Computed values

| Crystal | Space group | Method | Result |
|---|---|---|---|
| tetragonal GaAg2BaGe | P4/nmm | DFT (r2SCAN) | Ga quadrupolar coupling magnitude 10.4 MHz; highest Ga NQR frequency 5.21 MHz; Vzz(Ge) 4.50 ×10²¹ V/m²; quadrupole asymmetry parameter for germanium 0.00; Ge quadrupolar coupling magnitude 21.3 MHz; highest Ge NQR frequency 3.55 MHz |
| P-4m2 CdZnTe2(100) [zincblende (110)] on P63/mmc Na3As(0001) | - | r2SCAN+rVV10 | ideal work of separation (W_sep) 0.57 J/m2; minimum interfacial distance 2.60 Å; interfacial dipole energy 1.63 eV |